Simulation summary

| Compound | Symmetry | Method | avg. Bader charge (Cs) [e] | avg. Bader charge (Ce) [e] | avg. Bader charge (Si) [e] | avg. Bader charge (S) [e] |
|---|---|---|---|---|---|---|
| CsCeSiS4 | Pnma | r²SCAN+rVV10 | 0.84 | 1.93 | 2.70 | -1.37 |